Compound, Space group, Case, Theory, Remark, Result, experimental value
m-HfO₂, -, Si–H defect pair (Si_Hf–Hᵢ), DFT-HSE06, some electrons of Si_Hf(-2) may be the host's own, association energy (> 0 is attractive) for Fermi level at the conduction band minimum 0.19 eV, -
Zn₂AgTa, P4/mmm, -, DFT-r2SCAN, -, worst-axis ρ0λ 20.6 ×10⁻¹⁶ Ω m², -
Ga₂PtI₄Cl₄, C2/m, -, r2SCAN+rVV10, -, convex hull distance ΔE_hull 22 meV atom⁻¹; E_coh 2.94 eV per atom; density 4.54 g/cc; ΔEf with SOC -0.807 eV per atom, -
AgIr₃Ti₈, P4/mmm, at the lattice parameters of Ti₈Co₃Ag, DFT (LDA), -, "near-Fermi-level density of states (DOS, window half-width ≈ 0.4 eV) 0.496 states/eV per atom", -
BiCuOSe, P4/nmm, "neutral Se vacancy, Se-rich", DFT-r2SCAN, -, formation energy of the unrelaxed defect 3.10 eV; ΔM_tot 0.0 Bohr magnetons, -
In3SnTe3I2, P3m1, interstitial H, "the study of a defect (r2SCAN+rVV10, against HSE06's band edges)", -, defect formation enthalpy at mid-gap EF under the growth conditions most favourable to the defect 1.57 eV, -
Cs3RbCd2H8, P-3m1, -, DFT-r2SCAN, -, electron effective mass in the ab plane 0.55 m_e; electron m* (∥ c) 0.49 m_e, -
B1 ZrN, -, -, DFT-r2SCAN, -, bulk modulus B0 264 GPa, bulk modulus = 248 GPa
Fe₂GeS₄, I-42m, -, DFT-r2SCAN, -, highest magnetic moment on any atom 3.15 Bohr magnetons; magnetic polarization J 0.00 T; energy gain of the FM state over the most stable alternative spin configuration -199 meV per magnetic atom, "Fe2GeS4 (phase not stated): ordered moment = 3.98 μB (for Fe, 4.2 K, Fe I site)"
Li₂AgSb(110) (F-43m)/SnO₂(100) (P4₂/mnm) interface, -, -, r2SCAN+rVV10, -, interfacial work of separation 1.53 J/m2; minimum interfacial distance 1.76 angstrom; dipole potential step across the interface -1.67 eV, -
BaPdAgIn, R3m, -, DFT-r2SCAN, -, theoretical energy gap 0.00 eV, -
ZnSiAsP, I2₁2₁2₁, -, Boltzmann equation in r2SCAN, -, "r2SCAN BTE coherent share of κ_lat at room temperature 0.41 %; lattice thermal conductivity anisotropy ratio κ_max/κ_min at room temperature (BTE, r2SCAN) 1.08; minimum over directions of the lattice thermal conductivity κl at room temperature from r2SCAN Boltzmann transport 19.06 W/mK; mean relative phonon linewidth at room temperature (r2SCAN) 0.7 %; orientationally averaged κ_lat at room temperature from r2SCAN 19.93 W/mK", -